Calculated properties

## V2O3F3 (P1, #1)
r²SCAN+U results
closest V–O contact distance: 1.62 Å
closest V–F contact distance: 1.85 Å

## CrTi3V2(PO4)6 (R3, #146)
r²SCAN+U results
closest P–O contact distance: 1.50 Å
closest Ti–O contact distance: 1.86 Å
closest Cr–O contact distance: 1.94 Å
closest V–O contact distance: 2.17 Å

## CaZn11Si (C2/m, #12)
r²SCAN results
NN Zn–Zn separation: 2.53 Å
closest Zn–Si contact distance: 2.56 Å
closest Ca–Zn contact distance: 3.12 Å

## Mg7Rh (R-3m, #166)
r²SCAN results
closest Mg–Rh contact distance: 2.73 Å
NN Mg–Mg separation: 2.79 Å